First-principles data

Calculations on antiperovskite CTi₃Tl with r²SCAN yield a total magnetic moment per formula unit of 0.00 μB.

Calculations on Cr32N3 in P2/m with r²SCAN yield a total magnetic moment per formula unit of 1.62 μB.

Calculations on monoclinic As₂O₅ in C2/c, monoclinic with r²SCAN yield a total magnetic moment per formula unit of 0.00 μB.

Calculations on cubic GaIrTi₆ in Pm3̄, cubic with r²SCAN yield a total magnetic moment per formula unit of 3.66 μB.

Calculations on Ta7MoN8 in P-6 with r²SCAN yield a total magnetic moment per formula unit of 0.00 μB.

Calculations on rhombohedral Cd₁₂GdHg₃PS₁₅ in R3m, rhombohedral with r2SCAN+rVV10 (remark: the magnetic order is undecided) yield a total magnetic moment per formula unit of 7.00 μB.

Calculations on NiAs-type FeN in P6₃/mmc, hexagonal with r²SCAN yield a total magnetic moment per formula unit of 0.00 μB.

With PBEsol, we obtain for cubic AlFeNiTi in F4̄3m, cubic a total magnetic moment per formula unit of 0.20 μB.